{"compound": "K3BAs2", "space_group": "C2/c", "method": "r²SCAN+SOC", "undoped Seebeck coefficient (900 K) [μV/K]": -528}
{"compound": "LaPt₅/AlN(0001) stack", "method": "r²SCAN", "interface energy [J/m²]": 1.31}
{"compound": "tetragonal Ba₃Cu₂O₄F₂", "space_group": "I4/mmm", "method": "r²SCAN", "rms displacement at 298 K (Ba, c) [Å]": 0.085, "rms displacement at 298 K (Ba, perpendicular to c) [Å]": 0.081, "rms displacement at 298 K (Cu, c) [Å]": 0.088, "rms displacement at 298 K (Cu, perpendicular to c) [Å]": 0.066, "rms displacement at 298 K (O, c) [Å]": 0.112, "rms displacement at 298 K (O, perpendicular to c) [Å]": 0.080}
{"compound": "monoclinic BaPtCl₆", "space_group": "C2/c", "system": "native Ba interstitial", "method": "r²SCAN+rVV10 with HSE06 band edges", "remark": "further charges may be stable", "transition level above valence band (+2/+1) [eV]": 1.49, "transition level below conduction band (+2/+1) [eV]": 1.61}
{"compound": "tetragonal La₂RhCu₃Sn₄", "space_group": "P4̄m2", "method": "r²SCAN", "states at Fermi level with spin-orbit coupling [per eV per atom]": 0.46}
{"compound": "monoclinic SbP₂", "space_group": "C2/m", "method": "r²SCAN+rVV10", "nearest neighbours (P–P) [Å]": 2.20, "nearest neighbours (Sb–P) [Å]": 2.57}
{"compound": "trigonal CaZrTeO₆", "space_group": "P3̄1c", "system": "holes", "method": "r²SCAN+SOC", "remark": "The holes are so heavy that they may hop rather than move in bands, which the calculation assumes", "Seebeck coefficient at 600 K (doping 1e+18 per cm³) [μV/K]": 863, "Seebeck coefficient at 600 K (doping 1e+19 per cm³) [μV/K]": 664, "Seebeck coefficient at 600 K (doping 1e+20 per cm³) [μV/K]": 466, "Seebeck coefficient at 600 K (doping 1e+21 per cm³) [μV/K]": 266}
{"compound": "orthorhombic TiSSe", "space_group": "I2₁2₁2₁", "system": "+1% uniaxial strain parallel to [010]", "method": "PBEsol", "remark": "without LO-TO splitting", "highest zone-center phonon frequency [cm⁻¹]": 420}
{"compound": "orthorhombic ordered Mg₀.₆₂₅Zn₀.₃₇₅", "space_group": "Cmmm", "method": "r²SCAN", "unscreened plasma energy of free electrons [eV]": 7.45, "least unscreened plasma energy over polarisations [eV]": 7.36, "lowest plasmon [eV]": 11.64, "plasmonic quality −ε1/ε2 at 633 nm": 1.8, "sunlight absorbed by an opaque piece [%]": 14, "daylight through a 10 nm film [%]": 17}
{"compound": "tetragonal CsKMnCl₄Br₂", "space_group": "I4̄m2", "method": "r²SCAN", "largest spin moment on one atom [μB]": 3.137}
{"compound": "CsK(ClO4)2", "space_group": "R-3m", "system": "holes", "method": "HSE06+SOC", "remark": "The holes are so heavy that they may hop rather than move in bands, which the calculation assumes", "Seebeck coefficient at 600 K (doping 1e+18 per cm³) [μV/K]": 894, "Seebeck coefficient at 600 K (doping 1e+19 per cm³) [μV/K]": 696, "Seebeck coefficient at 600 K (doping 1e+20 per cm³) [μV/K]": 497, "Seebeck coefficient at 600 K (doping 1e+21 per cm³) [μV/K]": 299}
{"compound": "Ru2CrGe", "space_group": "Fm-3m", "system": "at 300 K", "method": "r²SCAN", "median free path (heat carriers) [nm]": 28, "median speed (heat carriers) [km/s]": 2.4, "median lifetime (heat carriers) [ps]": 11}